DFT results

r²SCAN predicts that MgB₄ (space group Pnma) has a maximum phonon frequency of 1135 1/cm, a frequency of the uppermost LO branch as q → 0 of 1135 1/cm, a first moment of the normalized phonon density of states of 593 1/cm, a Debye temperature θD from the average phonon frequency of 1138 K, a width of the widest forbidden frequency range between phonon bands of 68 1/cm and a ZPVE of 110.3 meV atom⁻¹.

r²SCAN with HSE06 band edges gives Er on Na's site in KNaSmTaO5 (space group P4/nmm) (in the growth that favours it most) (remark: further charges may be stable) a defect formation enthalpy with the Fermi energy at midgap of -1.53 eV.

r²SCAN with HSE06 band edges gives Ho on Y's site in spinel Y2MgS4 (space group Fd-3m) (in the growth that favours it most) an E_f(q = +2, EF = E_VBM) of 0.35 eV, an E_f(q = +1, EF = E_VBM) of 0.01 eV and an E_f(q = 0, EF = E_VBM) of 0.04 eV.

HSE06 gives SrAg₂SnSeS₃ (space group P1) an optical permittivity ε_opt of 6.21, a n of 2.49, a birefringence magnitude of 0.273, a sub-gap reflectivity R of 0.183 and an αel of 29.3 Å³ per formula unit.

r²SCAN+rVV10 gives non-crystalline aluminum silicon oxide (Si/(Al+Si) = 0.49) (remark: a learned potential made the glass) a mass density of 2.63 g/cc.

r²SCAN+rVV10 with HSE06 band edges gives a chlorine atom occupying an oxygen lattice site (Cl_O) in C₃H₁₂NNaO₈P₂ (space group P1̄) (site 2i at 0.36 0.3 0.97) a (1+/1−) transition level above the valence band of 3.21 eV and a (1+/1−) transition level below the conduction band of 3.46 eV.

r²SCAN gives Nb₁₂O₂₉(SeO₄) (space group C2) a formation energy relative to the convex hull of 0.0 meV atom⁻¹, an atomization energy per atom of 6.47 eV atom⁻¹ and a ρ of 4.52 g/cc.

r²SCAN gives In₃Al₄P₄As₃ (space group R3m) (at 1.5 GPa) a CBM effective mass of 0.35 m0.

r²SCAN gives hexagonal BaVS3 (space group P63/mmc) a magnetic polarization J of 0.10 T and a spin polarization ratio at the Fermi level of 97 %.

r²SCAN+rVV10 gives TiNi₂Cu (100) (space group Pmmn) (6.3 Å film) a calculated energy gap of 0.0 eV.

r²SCAN+U predicts that double perovskite Pr₂CoTiO₆ has a Néel temperature excluding 4f moments of 13 K, a MFA critical temperature neglecting the 4f magnetic moments of 18 K, a Weiss constant θ without 4f-electron moments of -13 K, a magnon bandwidth W of 3.3 meV and a maximum magnon velocity v_max of 2.0 km s⁻¹.

r²SCAN predicts that MgZrCu (space group P6̄2m) has a ⟨q_Bader⟩(Mg) of 1.47 e, a ⟨q_Bader⟩(Zr) of 1.04 e and a ⟨q_Bader⟩(Cu) of -2.51 e.

r²SCAN+rVV10 predicts that Re(0001) bonded to TaC(001) has a work of interfacial separation per unit area of 3.70 J m⁻², an adhesion work (no more than twice the surface energy of the metal) of 3.70 J m⁻², a Young–Dupré contact angle of 81.1 deg and an interfacial distance of 1.64 Å.

TASK gives Ag₂AsS₃ (010) (space group Imm2) (22.8 Å film) an electron work function of 5.5 eV.

r²SCAN+rVV10 gives Fm-3m ThP(100) on P6/mmm LaZn5(10-10) an interface separation energy of 1.86 J m⁻², a shortest interfacial contact distance of 2.34 Å and a work function difference (ThP minus LaZn₅) of -1.27 eV.

r²SCAN+D3(BJ) predicts that V₂MoS₈ (space group Cmm2) (at 1 GPa) has a D(E) averaged from about 0.4 eV below to about 0.4 eV above EF of 0.316 states/eV per atom.